With r2SCAN+rVV10, we obtain for Ni-site Co (11-fold site) in VNi (Pnma) (1 in 16) a substitution energy E_sub of 0.10 eV.
Calculations on Mo substituting for V in VFe4AlSi2 (R-3m) (1 in 4) with MS-PBEl (remark: doubtful: it includes the strain energy of another functional's geometry) yield a substitution energy E_sub of 2.18 eV.
With r2SCAN+D3(BJ)-ATM, we obtain for N-site O (site 1 of 3) in HfZrCN (P3m1) (1 in 9) a substitution energy E_sub of -1.35 eV.
With DFT (r2SCAN), we obtain for K substituting for Ba (site 1 of 2) in Ba3LaTe4 (Cmmm) (1 in 12) a substitution energy E_sub of 0.68 eV.
Calculations on Cu-site Ag in IrCu2 (P-3m1) (1 in 18) with DFT (r2SCAN) yield a substitution energy E_sub of 0.51 eV.
Calculations on Si-site Co (site 6 of 9) in Sn2Si9C (P3m1) (1 in 27) with DFT (PBEsol) yield a substitution energy E_sub of 1.29 eV.
With AM05, we obtain for Zn-site In in Sr2ZnTeO6 (C2/m) (1 in 4) (remark: doubtful: it includes the strain energy of another functional's geometry) a substitution energy E_sub of 0.33 eV.
With DFT (PBEsol), we obtain for Al-site Sn (site 1 of 2) in ordered In0.25Al0.75P (P-4m2) (1 in 12) (remark: doubtful) a substitution energy E_sub of 1.80 eV.
Calculations on In-site Sn in Zr2InC (R-3m) (1 in 7) with DFT (PBEsol) yield a substitution energy E_sub of -0.52 eV.
Calculations on Mg-site Al (9-fold site) in Mg2AuGa2 (C2/m) (1 in 12) with hybrid DFT (HSE06) (remark: doubtful: it includes the strain energy of another functional's geometry) yield a substitution energy E_sub of 0.57 eV.
With PET-OMat-S (machine-learned potential), we obtain for Rh-site Fe (site 1 of 4) in Rh8Pt3 (C2/m) (1 in 24) a substitution energy E_sub of -0.29 eV.
With SCAN+rVV10, we obtain for P-site Se (site 2 of 2) in Hg2Ge2P3As (C2) (1 in 12) (remark: doubtful: it includes the strain energy of another functional's geometry) a substitution energy E_sub of 0.12 eV.
Calculations on Se-site Te in Sc4Sb3Se (Pmm2) (1 in 4) with rMS-RPBEl (remark: doubtful: it includes the strain energy of another functional's geometry) yield a substitution energy E_sub of 0.50 eV.
Calculations on B-site Al in molybdenum iron boride (P4/mbm) (1 in 12) with DFT (r2SCAN) yield a substitution energy E_sub of 2.57 eV.
With PET-OMat-S (machine-learned potential), we obtain for Bi-site Ag in La2BiO2 (I4/mmm) (1 in 5) a substitution energy E_sub of 0.89 eV.
With DFT (PBEsol), we obtain for In-site Sn in HgIn2PbCl4 (C2/m) (1 in 6) a substitution energy E_sub of 0.82 eV.
Calculations on Mo substituting for Hf in MgHfBi (I4/mmm) (1 in 10) with DFT-LDA (remark: doubtful: it includes the strain energy of another functional's geometry) yield a substitution energy E_sub of 1.29 eV.
Calculations on Al-site Pb in Y2InAlN4 (Pm) (1 in 4) with MACE-MPA-0 (machine-learned potential) yield a substitution energy E_sub of 2.93 eV.
Calculations on Y-site Ba in YGaAl6N8 (P-42m) (1 in 4) with DFT (r2SCAN) yield a substitution energy E_sub of 5.94 eV.
With MS2, we obtain for Pd-site Pt in Cs2PbPdCl6 (Fm-3m) (1 in 4) (remark: doubtful: it includes the strain energy of another functional's geometry) a substitution energy E_sub of 1.09 eV.
With MACE-MPA-0 (machine-learned potential), we obtain for Zn-site Cu in Ag2ZnSiS4 (Pc) (1 in 4) a substitution energy E_sub of 0.97 eV.
Calculations on Cu-site Pd (site 2 of 4) in ordered Sr0.25Ca0.75Cu (P3m1) (1 in 16) with r2SCAN+rVV10 (remark: doubtful: it includes the strain energy of another functional's geometry) yield a substitution energy E_sub of -1.03 eV.
Calculations on Cd-site Hg (site 4 of 7) in Cd7Se2Te5 (R3m) (1 in 21) with DFT (r2SCAN) yield a substitution energy E_sub of 0.95 eV.
With DFT (r2SCAN), we obtain for Ni-site Fe in Ni3In2Se2 shandite (1 in 12) a substitution energy E_sub of 0.49 eV.
Calculations on Cu-site W (next to 4 Al and 4 Cu) in β1-Cu3Al (Fm-3m) (1 in 24) with hybrid DFT (HSE06) yield a substitution energy E_sub of 2.17 eV.
With hybrid DFT (HSE06), we obtain for Co-site Fe in CoPd3Ni4 (C2/m) (1 in 4) (remark: doubtful: it includes the strain energy of another functional's geometry) a substitution energy E_sub of -0.68 eV.
Calculations on Au substituting for Si in β-ZrSi (Cmcm) (1 in 12) with SevenNet-0 (machine-learned potential) yield a substitution energy E_sub of 1.04 eV.
With DFT (PBEsol), we obtain for Sn-site Pt in Cu3Sn (P63/mmc) (1 in 6) (remark: doubtful) a substitution energy E_sub of -0.18 eV.
Calculations on Sb-site Se (site 1 of 5) in InGa5AsSb5 (P3m1) (1 in 20) with r2SCAN+D3(BJ)-ATM+SOC (remark: doubtful: it includes the strain energy of another functional's geometry) yield a substitution energy E_sub of -0.02 eV.
With DFT (PBEsol), we obtain for In-site Sn (site 3 of 5) in In5GaP2Sb4 (P1) (1 in 10) a substitution energy E_sub of 0.52 eV.
With r2SCAN+rVV10, we obtain for C substituting for N (site 1 of 6) in Sc4InAlN6 (P3m1) (1 in 24) a substitution energy E_sub of 4.29 eV.
With hybrid DFT (HSE06), we obtain for S-site Sb in Sc2CS (P63/mmc) (1 in 8) a substitution energy E_sub of 4.53 eV.